Simulation summary

With PET-MAD-S 1.6 (machine-learned potential), we obtain for MgCdHgS3 [No. 44] a mean atomic volume of 24.7 A^3/atom.
Calculations on KPtGe2 [Cmcm] with DFT-r2SCAN yield a L* value of 73, a CIELAB a* of -4, a b* (CIELAB color) of 9 and a CIELAB chroma C* of 10.
Calculations on MgAgP (110) [No. 216] (8.6 Å thick) with TASK yield a surface ionization potential of 3.88 eV.
Calculations on La2MoO6 [No. 142] with DFT-r2SCAN yield a frequency of the strongest IR mode of 762 cm-1, an intensity of the strongest IR band of 2162 km/mol, an IR intensity summed over all modes of 8047 km/mol and a highest infrared-active longitudinal optical mode frequency of 916 cm-1.
Calculations on Bi2NiMnO6 (001) [No. 14] (BiO-terminated, with O beneath) with r2SCAN+U yield a magnetic moment within the atomic spheres of the uppermost Ni atoms of 1.63 μ_B and a magnetic moment within the atomic spheres of the uppermost Mn atoms of 2.64 μ_B.
Calculations on Zn2Si2As3P [No. 5] with DFT-r2SCAN yield a mass per unit volume of 4.42 g/cm3, an energy relative to competing phases of 4 meV/atom and an E_coh of 3.34 eV atom⁻¹.
Calculations on Hf2TiSeS5 [No. 8] with r2SCAN+D3(BJ) yield an average distance d_avg from S to the 3 nearest atoms of 2.503 Å and an average distance d_avg from Se to the 3 nearest atoms of 2.620 Å.
With DFT-r2SCAN, we obtain for Na-site Cd (Cd_{Na}) in NaHF2 [No. 166] (substituted fraction x = 1/8) a total magnetic moment per cell of 1 μ_B and a largest on-site spin moment of 0.377 μ_B.
Calculations on AgIrTe4 [No. 10] with r2SCAN+rVV10 yield an incompressibility of 45 GPa.
With DFT-r2SCAN, we obtain for zeolite Li-A(BW) (LiAlSiO4·H2O) a mass per unit volume of 2.27 g/cm3.
Calculations on Ba-site K (K_{Ba}) in BaAgSF [No. 129] with r2SCAN with HSE06 band edges yield an acceptor level (-1/0) above Ev of 0.07 eV and an acceptor level (-1/0) below Ec of 2.45 eV.
Calculations on Ti2Zn [No. 63] with DFT-r2SCAN yield a bare conduction-electron plasma energy Ep of 2.88 eV, a minimum unscreened plasma energy over polarizations of 1.44 eV, a lowest plasmon energy ħω_pl of 15.71 eV, a total solar absorptance of an opaque surface of 43 %, a VLT (10 nm film) of 20 % and a spectral extent of optical hyperbolicity of 0.00 eV.
With DFT-r2SCAN, we obtain for Mg2Ag5Ga [Pbam] a plasma frequency of 7.19 eV, an RMS Fermi velocity of 11.3 ×10⁵ m/s, a ρ0 × λ of 11.2 ×10⁻¹⁶ Ω m², a smallest intraband plasma frequency of 7.07 eV, an ωp,max of 7.39 eV and a resistivity–mean free path product along the best axis of 10.7 ×10⁻¹⁶ Ω m².
With optB88-vdW, we obtain for TaCuGeSi [No. 129] a density of states within about 0.2 eV of the Fermi energy of 0.234 states/eV per atom.
Calculations on SrCuF4 [I41/a] with DFT-r2SCAN yield a total magnetic moment per atom of 0.00 μB/atom.
With DFT-r2SCAN, we obtain for Rb2NaPdF6 [No. 139] a hole effective mass in the ab plane of 35 m0 and an effective hole mass along the crystallographic c axis of 6.9 m0.
Calculations on Ti3NbV2(PO4)6 [No. 146] with r2SCAN+U yield an effective hole mass along the crystallographic c axis of 46 m0.
Calculations on Pt3Cd7 [Imm2] with DFT-r2SCAN yield a formation energy per atom of -0.29 eV atom⁻¹.
With r2SCAN+rVV10 with HSE06 band edges, we obtain for Zn-site Li (Li_{Zn}) in Mg2ZnTe3 [No. 9] (remark: further charges may be stable) a number of singly occupied orbitals in the 0 charge state of 1 and a number of singly occupied orbitals in the -1 charge state of 0.00.
With r2SCAN+D3(BJ), we obtain for SnPt2S6 [C2/m] a lowest zone-center optical phonon frequency (negative if imaginary) of 80.92 cm-1.
Calculations on LiSbO3 [No. 148] with DFT-HSE06 yield a calculated band gap of 4.90 eV.
Calculations on Fe9F31 [No. 1] with r2SCAN+U yield a calculated band gap of 3.71 eV.
With DFT-r2SCAN, we obtain for Ba4GdPt3O12 [C2/m] a Bader partial charge averaged over Ba sites of 1.62 e, a Bader partial charge averaged over Gd sites of 2.11 e, a Bader partial charge averaged over Pt sites of 1.58 e and a Bader partial charge averaged over O sites of -1.11 e.
With r2SCAN+rVV10, we obtain for orthorhombic HfSi (001) on top of tetragonal Sn (100) a work of separation per unit area of 1.78 J/m2, a shortest interfacial contact distance of 2.78 Å and a contact potential of -0.36 eV.
Calculations on PtNiZn3 (001) [No. 15] (4.3 Å thick) with DFT-HSE06 yield a calculated band gap of 0.00 eV.
Calculations on Ba2Ge5Si3O18 [No. 174] with DFT-r2SCAN yield an αe of 2.75, a polaron binding energy for electrons of 152 meV, an electron polaron effective mass of 0.86 m0 and an effective LO phonon energy ħω_LO of 53 meV.
Calculations on In2CrZr2S6 [No. 12] with DFT-r2SCAN yield an EFG tensor eigenvalue Vzz for In of -3.39 ×10²¹ V/m², an electric field gradient asymmetry η at the indium nucleus of 0.16, an In quadrupolar coupling magnitude of 63.3 MHz, a highest zero-field quadrupole resonance frequency of the In nuclei of 10.5 MHz, an EFG tensor eigenvalue Vzz for Cr of 5.14 ×10²¹ V/m² and an electric field gradient asymmetry η at the chromium nucleus of 0.32.
With r2SCAN+rVV10, we obtain for K3SnSe3 [P21/c] an electron DOS effective mass of 1.9 m0, a conduction band effective density of states Nc at 300 K of 6.3e+19 cm⁻³, a splitting between the lowest and second-lowest conduction bands of 0.13 eV, a hole effective mass mh* of 1.1 m0, a hole DOS mass mdh of 1.7 m0 and a hole effective density of states (Nv) at 300 K of 5.5e+19 cm⁻³.
Calculations on ordered Mg0.1875Zn0.8125 [No. 38] with DFT-r2SCAN yield a real part ε1 of the complex permittivity for 633 nm light of -34 and an imaginary relative permittivity (2nk) at 633 nm of 10.
Calculations on Fr4RbBr5 [No. 71] with r2SCAN+rVV10 yield a Bader partial charge averaged over Fr sites of 0.84 e, a Bader partial charge averaged over Rb sites of 0.85 e and a Bader partial charge averaged over Br sites of -0.84 e.
Calculations on cubic NaBr (100) on top of cubic AlSb (110) with r2SCAN+rVV10 yield a work of separation per unit area of 0.289 J/m2, a shortest interfacial contact distance of 2.58 Å and an interfacial dipole energy of -1.37 eV.
With DFT-r2SCAN, we obtain for KPrPdO3 [C2/m] (remark: 4f levels left out) a ΔE_hull of 0.0 meV/atom and a mass per unit volume of 5.85 g/cm3.